{"formula": "GaInCuAgTe4", "sg": "I-4", "xc": "r2SCAN+rVV10 shifted to the HSE06 gap", "calculated onset above band gap [eV]": 0.08, "onset of direct absorption at 10 per μm [eV]": 2.06, "direct absorption at 589 nm [per μm]": 11, "efficiency of an ideal solar cell 0.5 μm thick by direct absorption [%]": 30.3}
{"formula": "NbCs2SBr5", "sg": "I4mm", "xc": "r2SCAN+rVV10 shifted to the HSE06 gap", "calculated onset above band gap [eV]": 0.46, "onset of direct absorption at 10 per μm [eV]": 3.28, "direct absorption at 589 nm [per μm]": 0.00, "efficiency of an ideal solar cell 0.5 μm thick by direct absorption [%]": 7.3}
{"formula": "KCuRhBr6", "sg": "C2", "xc": "r2SCAN+rVV10 shifted to the HSE06 gap", "calculated onset above band gap [eV]": 0.07, "onset of direct absorption at 10 per μm [eV]": 2.89, "direct absorption at 589 nm [per μm]": 0.38, "efficiency of an ideal solar cell 0.5 μm thick by direct absorption [%]": 23.4}
{"formula": "Cr4OF11", "sg": "P-1", "xc": "r2SCAN+U shifted to the HSE06 gap", "calculated onset above band gap [eV]": 0.09, "onset of direct absorption at 10 per μm [eV]": 3.10, "direct absorption at 589 nm [per μm]": 0.00, "efficiency of an ideal solar cell 0.5 μm thick by direct absorption [%]": 6.2}
{"formula": "KMnSb (potassium manganese antimonide)", "sg": "P4/nmm", "xc": "r2SCAN+rVV10 shifted to the HSE06 gap", "calculated onset above band gap [eV]": 0.07, "onset of direct absorption at 10 per μm [eV]": 2.31, "direct absorption at 589 nm [per μm]": 2.9, "efficiency of an ideal solar cell 0.5 μm thick by direct absorption [%]": 24.6}
{"formula": "Ac2SiCl2", "sg": "P-3m1", "xc": "r2SCAN+rVV10 shifted to the HSE06 gap", "calculated onset above band gap [eV]": 0.07, "onset of direct absorption at 10 per μm [eV]": 1.28, "direct absorption at 589 nm [per μm]": 23, "efficiency of an ideal solar cell 0.5 μm thick by direct absorption [%]": 29.2}
{"formula": "Cs2AmCl4 (cesium americium chloride)", "sg": "I4/mmm", "xc": "r2SCAN+rVV10 shifted to the HSE06 gap", "calculated onset above band gap [eV]": 0.00, "onset of direct absorption at 10 per μm [eV]": 2.98, "direct absorption at 589 nm [per μm]": 3.6, "efficiency of an ideal solar cell 0.5 μm thick by direct absorption [%]": 21.0}
{"formula": "AcNaPo2", "sg": "R-3m", "xc": "r2SCAN shifted to the HSE06 gap+SOC", "calculated onset above band gap [eV]": 0.44, "onset of direct absorption at 10 per μm [eV]": 1.95, "direct absorption at 589 nm [per μm]": 20, "efficiency of an ideal solar cell 0.5 μm thick by direct absorption [%]": 20.1}
{"formula": "Mn3CrSn2(PO4)6", "sg": "P1", "xc": "r2SCAN+U shifted to the HSE06 gap", "calculated onset above band gap [eV]": 0.01, "onset of direct absorption at 10 per μm [eV]": 1.69, "efficiency of an ideal solar cell 0.5 μm thick by direct absorption [%]": 20.7}
{"formula": "CsRbCu2S2 (cesium rubidium copper sulfide)", "sg": "P21/m", "xc": "r2SCAN+rVV10 shifted to the HSE06 gap", "calculated onset above band gap [eV]": 0.00, "onset of direct absorption at 10 per μm [eV]": 2.87, "direct absorption at 589 nm [per μm]": 0.00, "efficiency of an ideal solar cell 0.5 μm thick by direct absorption [%]": 9.6}
{"formula": "Na2PdTe2 (sodium palladium telluride)", "sg": "Cmc21", "xc": "r2SCAN+rVV10 shifted to the HSE06 gap", "calculated onset above band gap [eV]": 0.56, "onset of direct absorption at 10 per μm [eV]": 1.84, "direct absorption at 589 nm [per μm]": 31, "efficiency of an ideal solar cell 0.5 μm thick by direct absorption [%]": 17.3}
{"formula": "LaThTaN4 (lanthanum thorium tantalum nitride)", "sg": "I4mm", "xc": "r2SCAN shifted to the HSE06 gap", "calculated onset above band gap [eV]": 0.18, "onset of direct absorption at 10 per μm [eV]": 2.65, "direct absorption at 589 nm [per μm]": 6.9, "efficiency of an ideal solar cell 0.5 μm thick by direct absorption [%]": 26.5}
{"formula": "Cs4La3NpS8 (cesium lanthanum neptunium sulfide)", "sg": "R-3m", "xc": "r2SCAN+rVV10 shifted to the HSE06 gap", "calculated onset above band gap [eV]": 0.09, "onset of direct absorption at 10 per μm [eV]": 4.05, "direct absorption at 589 nm [per μm]": 1.9, "efficiency of an ideal solar cell 0.5 μm thick by direct absorption [%]": 21.3}
{"formula": "Zn2RhF8 (zinc rhodium fluoride)", "sg": "C2/m", "xc": "r2SCAN shifted to the HSE06 gap", "calculated onset above band gap [eV]": 0.12, "onset of direct absorption at 10 per μm [eV]": 2.40, "direct absorption at 589 nm [per μm]": 0.00, "efficiency of an ideal solar cell 0.5 μm thick by direct absorption [%]": 7.9}
{"formula": "Sr2CrWO6 (strontium chromium tungsten oxide)", "sg": "I4/mmm", "xc": "r2SCAN+U shifted to the HSE06 gap", "calculated onset above band gap [eV]": 1.90, "onset of direct absorption at 10 per μm [eV]": 3.04, "direct absorption at 589 nm [per μm]": 0.11, "efficiency of an ideal solar cell 0.5 μm thick by direct absorption [%]": 2.6}
{"formula": "FrNiI3 (francium nickel iodide)", "sg": "P63/mmc", "xc": "r2SCAN+U+rVV10 shifted to the HSE06 gap", "calculated onset above band gap [eV]": 0.25, "onset of direct absorption at 10 per μm [eV]": 3.02, "direct absorption at 589 nm [per μm]": 0.00, "efficiency of an ideal solar cell 0.5 μm thick by direct absorption [%]": 5.6}